Simulation summary

At the r2SCAN level, Hf3SnO8 (P2) (remark: signs depend on the cell's orientation) shows a SHG coefficient d22 of -0.30 pm/V, a SHG coefficient d23 of 0.29 pm/V, a SHG coefficient d14 of 0.29 pm/V and a SHG coefficient d16 of -0.12 pm/V.
At the r2SCAN+U+rVV10 level, monoclinic CsTiBr₃ (C2/m, no. 12) shows an electron effective mass m* of 23.00 m0.
According to r2SCAN, tetragonal Sc₂AsO₂ (I4/mmm, no. 139) has a ħω_p (intraband, unscreened) of 4.95 eV, a lowest principal unscreened plasma frequency of 0.44 eV, a lowest plasmon frequency of 2.20 eV, a width of the transparent window on the high-energy side of the plasmon of 0.34 eV, a solar absorptance of an opaque sample of 47 % and a T_vis of a 10 nm film of 93 %.
According to r2SCAN, monoclinic Ca₈RhAu₂ (C2/m, no. 12) has a calculated Eg^SOC of 0.00 eV.